DFT results

Ti₂BiS (R3̄m) | r2SCAN | reflection dip wavelength λ_dip: 520 nm | R_min at the reflectivity dip: 49 %
Ti₃MoRh₂ (P4/mmm) | r2SCAN | reflection dip wavelength λ_dip: 430 nm | R_min at the reflectivity dip: 48 %
La2PtTe (R-3m) | r2SCAN+rVV10 | reflection dip wavelength λ_dip: 600 nm | R_min at the reflectivity dip: 19 %
La₂Zn₃InGa₄ (P4̄m2) | r2SCAN | reflection dip wavelength λ_dip: 500 nm | R_min at the reflectivity dip: 56 %
BaRh₂Sn₂ (P4/nmm) | r2SCAN | reflection dip wavelength λ_dip: 660 nm | R_min at the reflectivity dip: 52 %
TaRhPt2 (I4/mmm) | r2SCAN | reflection dip wavelength λ_dip: 610 nm | R_min at the reflectivity dip: 49 %
SrHfAs2 (R-3m) | r2SCAN | reflection dip wavelength λ_dip: 420 nm | R_min at the reflectivity dip: 26 %
MnNiRuZn (P4mm) | r2SCAN | reflection dip wavelength λ_dip: 390 nm | R_min at the reflectivity dip: 51 %
Y2AgIn2 (C2/m) | r2SCAN | reflection dip wavelength λ_dip: 400 nm | R_min at the reflectivity dip: 36 %
SrCu₃P₂ (C2/m) | r2SCAN | reflection dip wavelength λ_dip: 720 nm | R_min at the reflectivity dip: 39 %
La₂YScTe₄ (P2/m) | r2SCAN+rVV10 | reflection dip wavelength λ_dip: 500 nm | R_min at the reflectivity dip: 12 %
CuAg₂Zn₆ (Cmmm) | r2SCAN | reflection dip wavelength λ_dip: 520 nm | R_min at the reflectivity dip: 66 %
CaInSb (I4/mmm) | r2SCAN+rVV10 | reflection dip wavelength λ_dip: 510 nm | R_min at the reflectivity dip: 51 %
YZrRh₂ (P4/mmm) | r2SCAN | reflection dip wavelength λ_dip: 460 nm | R_min at the reflectivity dip: 37 %
ZrNbRh₆ (P6₃/mmc) | r2SCAN | reflection dip wavelength λ_dip: 670 nm | R_min at the reflectivity dip: 54 %
Ag3O (P-31m) | r2SCAN | reflection dip wavelength λ_dip: 580 nm | R_min at the reflectivity dip: 38 %
Ba2Pd3Ga4Sn (P-4m2) | r2SCAN | reflection dip wavelength λ_dip: 740 nm | R_min at the reflectivity dip: 61 %
Sc4NiIrCu2 (R-3m) | r2SCAN | reflection dip wavelength λ_dip: 400 nm | R_min at the reflectivity dip: 31 %
Sc2AgZn6 (P6/mmm) | r2SCAN | reflection dip wavelength λ_dip: 500 nm | R_min at the reflectivity dip: 44 %
ScRhCuSi₂ (I4̄m2) | r2SCAN | reflection dip wavelength λ_dip: 420 nm | R_min at the reflectivity dip: 37 %
ZrSnS2 (R-3m) | r2SCAN | reflection dip wavelength λ_dip: 520 nm | R_min at the reflectivity dip: 31 %
LaTiN₂ (Pmmn) | r2SCAN | reflection dip wavelength λ_dip: 510 nm | R_min at the reflectivity dip: 15 %
MgRu₂Sn (Fm3̄m) | r2SCAN | reflection dip wavelength λ_dip: 680 nm | R_min at the reflectivity dip: 28 %
Cu₃Te₂S (Cmcm) | r2SCAN | reflection dip wavelength λ_dip: 440 nm | R_min at the reflectivity dip: 24 %
HfTi₄Ni (P4/mmm) | r2SCAN | reflection dip wavelength λ_dip: 450 nm | R_min at the reflectivity dip: 45 %
La₃PTe₂ (C2/m) | r2SCAN+rVV10 | reflection dip wavelength λ_dip: 720 nm | R_min at the reflectivity dip: 10 %
ScGe (scandium monogermanide) (Pnma) | r2SCAN | reflection dip wavelength λ_dip: 730 nm | R_min at the reflectivity dip: 42 %
Tm₅NiPb₃ (P6₃/mcm) | r2SCAN | reflection dip wavelength λ_dip: 540 nm | R_min at the reflectivity dip: 45 %
RhZn2Ga (P63/mmc) | r2SCAN | reflection dip wavelength λ_dip: 550 nm | R_min at the reflectivity dip: 42 %
Sc6Cu5Zn (Cmmm) | r2SCAN | reflection dip wavelength λ_dip: 480 nm | R_min at the reflectivity dip: 31 %
YIr₂Al₂ (P4/nmm) | r2SCAN | reflection dip wavelength λ_dip: 540 nm | R_min at the reflectivity dip: 51 %
Sc₅RuCu₄ (P4/mmm) | r2SCAN | reflection dip wavelength λ_dip: 420 nm | R_min at the reflectivity dip: 33 %